Calculated properties

We ran r2SCAN+rVV10 on NaTlF₄ in P3 and found that its unit cell volume (18 atoms) is 211.1 Å³.

We ran PET-OMAD-S (machine-learned potential) on PbFCl-type SrFBr and found that its unit cell volume is 127.4 Å³ and its number of atoms in the cell is 6.

When KU₂Te₆ in Immm is calculated with DFT (LDA), the unit cell volume (Z = 2) is 559.2 Å³.

When Na₂NiO₃ in Fddd is calculated with r2SCAN+U, the unit cell volume (Z = 16) is 944.6 Å³.

We ran PET-OMAD-S (machine-learned potential) on LiNaAl₂Se₄ in Amm2 and found that its unit cell volume (16 atoms) is 396.2 Å³.

When Ga₂Te₃ in Cc is calculated with DFT-r2SCAN, the unit cell volume is 644.9 Å³ and the number of formula units Z is 4.

We ran DFT-PBEsol on Zr₃Sn in Cmcm and found that its unit cell volume is 343.8 Å³ and its number of formula units Z is 4.

When TiCoNiAl₅ in I4mm is calculated with r2SCAN+rVV10, the unit cell volume (Z = 2) is 215.7 Å³.

We ran optB88-vdW on WSTe in Pm and found that its unit cell volume (Z = 2) is 136.5 Å³ and its volume per atom is 22.74 Å³.

When BaSc₂FeO₆ in R3̄ is calculated with CHGNet 0.3.0 (machine-learned potential), the unit cell volume (hexagonal axes) is 429.3 Å³, the number of atoms in the cell is 30 and the volume per atom is 14.31 Å³.

When EuCu₂F₈ in I422 is calculated with r2SCAN+rVV10, the unit cell volume (Z = 2) is 290.2 Å³ and the volume per atom is 13.19 Å³.

We ran DFT-r2SCAN on NaTa₇Nb₂C₉ in P1 and found that its unit cell volume (Z = 1) is 224.6 Å³.